Computed values

We ran r2SCAN on CuAlGeSe4 (I-4) and found that its bulk over shear modulus is 1.61, its longitudinal sound speed is 4.13 km/s, its transverse sound speed is 2.41 km/s, its mean sound speed is 2.67 km/s, its Debye temperature is 278 K and its minimum lattice thermal conductivity is 0.61 W/(m K). When La2Mg4RhCu (Amm2, orthorhombic) is calculated with r2SCAN (remark: metallic, and in good metals electrons carry most of the heat), the bulk over shear modulus is 2.13, the longitudinal sound speed is 4.15 km/s, the transverse sound speed is 2.23 km/s, the mean sound speed is 2.49 km/s, the Debye temperature is 260 K and the minimum lattice thermal conductivity is 0.59 W/(m K).